Simulation summary

Compound & Space group & Method & Remark & Result \\
\hline
Co5PtNi2 & I4/mmm & DFT-PBEsol & another spin order may be lower & magnetic moment 10.10 μB/formula unit \\
NdTiTe3 & Cmcm & HSE06+D3 & 4f moments left out; the magnetic order is undecided & magnetic moment per formula unit 0.00 μB \\
GdSb18As5S36 & P1 & r2SCAN+rVV10 & the magnetic order is undecided & net moment 7.00 μB/formula unit \\
CrMn3Al2B4 & Pmm2 & DFT-PBEsol & - & net magnetic moment 0.00 μB per formula unit \\
Cs2FeH4 & I4/mmm & DFT-PBEsol & another spin order may be lower & total spin moment 2.00 μB/formula unit \\
Nb2B3Sb & Imma & DFT-r2SCAN & - & magnetic moment 0.00 μB per formula unit \\
Mn3Co2IrGe6 & Cmmm & DFT-r2SCAN & another spin order may be lower & magnetic moment per formula unit 6.11 μB \\
KRbCoF6 & F-43m & rSCAN & another spin order may be lower & magnetic moment 5.00 μB/formula unit \\
Na4BaP2 & R-3m & LAK & - & net moment per formula unit 0.00 μB \\
D03-ordered triiron aluminide & - & AM05 & - & net moment per formula unit 5.58 μB \\
NpAl3 & Pm-3m & SCAN+rVV10 & not the ground state & net moment per formula unit 4.19 μB \\
Sc6FeTe2 & P-62m & DFT-r2SCAN & - & total moment μ_tot 2.17 μB per formula unit \\
MgZn3Te4 & Pmn2_1 & r2SCAN+rVV10 & - & magnetic moment per formula unit 0.00 μB \\
BaSiF6 & F-43m & DFT-PBE & - & magnetic moment 0.00 μB/formula unit \\
Na6(CN2)2ClF & P-3m1 & DFT-HSE06 & - & total moment μ_tot 0.00 μB per formula unit \\
KBa6Nb3O13 & P4mm & DFT-r2SCAN & - & magnetic moment per formula unit 0.00 μB \\
TlSr2GdTe4 & I4/mmm & DFT-r2SCAN & - & magnetic moment per formula unit 0.00 μB \\
Ba3MoN3 & P63/m & DFT-r2SCAN & - & magnetic moment per formula unit 0.00 μB \\
Ba2CdSb2 & Cmc2_1 & DFT-HSE06 & - & total spin moment 0.00 μB/formula unit \\
KLiS·3H2O & R3 & r2SCAN+rVV10 & - & total spin moment 0.00 μB/formula unit \\
Ag3FeF7 & Cmmm & r2SCAN+U & - & total magnetic moment per formula unit 0.00 μB \\
molybdenum dichloride dioxide & P2_1 & r2SCAN+D4 & - & total magnetic moment 0.00 μB/formula unit \\
Cs3(NO2)2(N3) & Imm2 & DFT-HSE06 & - & magnetic moment per formula unit 0.00 μB \\
CsFeF3 & C2/c & r2SCAN+U & the magnetic order is undecided & total magnetic moment 4.0 μB per formula unit \\
BaAlH5 & Pna2_1 & r2SCAN+rVV10 & - & magnetic moment 0.00 μB/formula unit \\
Ni3Ag4 & I4/mmm & SCAN & another spin order may be lower & net magnetic moment 1.49 μB/formula unit \\
Ti2InP & P-6m2 & DFT-r2SCAN & - & net magnetic moment per f.u. 0.00 Bohr magnetons \\
C40 tantalum disilicide & - & DFT-r2SCAN & - & magnetic moment per formula unit 0.00 μB \\
RbKTlFeO4 & I-4 & rSCAN & not the ground state & total magnetic moment per formula unit 5.00 μB \\
Mg3Cd2Te5 & R3m & r2SCAN+rVV10 & - & net moment per formula unit 0.00 μB \\
Zn2TeSe & P-4m2 & r2SCAN+rVV10 & - & total spin moment 0.00 μB/formula unit \\
HgTe & R-3m & r2SCAN+D4 & - & magnetic moment 0.00 μB per formula unit \\